| compound | symmetry | theory | mean atomic volume [Å3/atom] |
|---|---|---|---|
| C₁₁H₉N₅OS | P1̄, #2 | r2SCAN+rVV10 | 10 |